Computed values

## InAlO3 (indium aluminum oxide) (No. 160)
DFT (PBEsol) results
unit-cell volume (hexagonal axes, Z = 3): 163.9 Å³
volume per atom: 10.93 Å³

## ScAgZnAl (F-43m)
rSCAN results
unit-cell volume: 270.7 Å³
number of formula units Z: 4

## Nb-V compound NbV5 (No. 10)
DFT (PBEsol) results
unit-cell volume (Z = 1): 82.46 Å³

## Y-Cu-Au compound YCuAu2 (No. 139)
MACE-MPA-0 (machine-learned potential) results
unit-cell volume: 157.1 Å³
number of atoms in the cell: 8
volume per atom: 19.63 Å³

## Zn8SSe7 (No. 156)
DFT-LDA results
unit-cell volume (16 atoms): 342.9 Å³

## K5TlO4 (potassium thallium oxide) (No. 59)
r2SCAN meta-GGA results
unit-cell volume (20 atoms): 432.2 Å³

## Ni3Ti-type HfPd3
r2SCAN meta-GGA results
unit-cell volume (Z = 4): 253.0 Å³

## Sc-Rh-Cu compound Sc4RhCu3 (No. 123)
DFT (PBEsol) results
unit-cell volume (8 atoms): 131.6 Å³

## w-boron nitride
DFT (PBE) results
unit-cell volume (4 atoms): 23.84 Å³
volume per atom: 5.959 Å³

## rammelsbergite (nickel diarsenide) (No. 58)
r2SCAN meta-GGA results
unit-cell volume: 97.56 Å³
number of atoms in the cell: 6

## CsHClF (Ima2)
DFT (PBEsol) results
unit-cell volume: 384.3 Å³
number of formula units Z: 4

## Ru2P2SeS (P21)
HSE06 hybrid DFT results
unit-cell volume: 184.0 Å³
number of formula units Z: 2
volume per atom: 15.33 Å³

## NdSeS (No. 14)
r2SCAN meta-GGA results
unit-cell volume (12 atoms): 281.4 Å³

## YMn3O5 (yttrium manganese oxide) (No. 194)
r2SCAN meta-GGA results
unit-cell volume (18 atoms): 230.8 Å³
volume per atom: 12.82 Å³

## Cr-Rh-Ir compound CrRh3Ir12 (No. 123)
r2SCAN meta-GGA results
unit-cell volume: 224.0 Å³
number of formula units Z: 1
volume per atom: 14.00 Å³

## BaMgSe2 (barium magnesium selenide) (No. 160)
DFT-LDA results
unit-cell volume (hexagonal axes, 12 atoms): 314.8 Å³
volume per atom: 26.24 Å³

## cadmium indium sulfide (CdIn2S4) (No. 87)
BLYP results
unit-cell volume: 426.2 Å³
number of formula units Z: 2

## CrNb4C2S4 (No. 10)
r2SCAN meta-GGA results
unit-cell volume: 165.4 Å³
number of atoms in the cell: 11

## DyTh2 (P-3m1)
r2SCAN+D4 results
unit-cell volume (Z = 1): 95.10 Å³

## Sc6TeSe5 (C2/m)
r2SCAN meta-GGA results
unit-cell volume (Z = 2): 509.5 Å³

## nickel metasilicate (NiSiO3) (No. 14)
r2SCAN meta-GGA results
unit-cell volume: 409.6 Å³
number of formula units Z: 8

## CaCe4N6 (C2/m)
r2SCAN meta-GGA results
unit-cell volume (Z = 2): 375.5 Å³

## LaMnPN (No. 129)
r2SCAN meta-GGA results
unit-cell volume (8 atoms): 119.8 Å³

## Mg-La-Ga compound Mg4LaGa3 (No. 123)
HSE06 hybrid DFT results
unit-cell volume (Z = 1): 182.2 Å³

## InNbCu4 (F-43m)
MS0 results
unit-cell volume: 331.1 Å³
number of formula units Z: 4

## Y-Mg-Tl compound Y3Mg2Tl (No. 164)
WC results
unit-cell volume (Z = 1): 157.7 Å³
volume per atom: 26.28 Å³

## Ba-Ca-Zn compound BaCa2Zn2 (No. 65)
r2SCAN meta-GGA results
unit-cell volume: 335.2 Å³
number of formula units Z: 2
volume per atom: 33.52 Å³

## Sr2Ca2Bi3PaO12 (P1)
HSE06 hybrid DFT results
unit-cell volume (Z = 1): 304.6 Å³

## Sr3CaY2O6 (Cm)
MACE-MPA-0 (machine-learned potential) results
unit-cell volume: 389.1 Å³
number of formula units Z: 2

## ThTa2N4 (thorium tantalum nitride) (No. 63)
r2SCAN meta-GGA results
unit-cell volume (28 atoms): 345.0 Å³

## half-Heusler yttrium palladium bismuthide (No. 216)
r2SCAN meta-GGA results
unit-cell volume (Z = 4): 299.5 Å³
volume per atom: 24.96 Å³

## Sm-Cu-Ag compound SmCu4Ag (No. 216)
r2SCAN meta-GGA results
unit-cell volume (Z = 4): 363.6 Å³